{"formula": "Al3O3N", "sg": "#166", "case": "O(N) defect, in the growth that favours it most", "xc": "r2SCAN with HSE06 band edges", "formation energy with Fermi level at valence band top (charge +1) [eV]": -3.63}
{"formula": "MgCrO4 (magnesium chromate(VI))", "sg": "#63", "case": "P(Cr) defect, in equilibrium with the phases into which the crystal would decompose", "xc": "r2SCAN with HSE06 band edges", "remark": "further charges may be stable", "formation energy with Fermi level at valence band top (charge 0) [eV]": 1.63, "formation energy with Fermi level at valence band top (charge -1) [eV]": 3.62}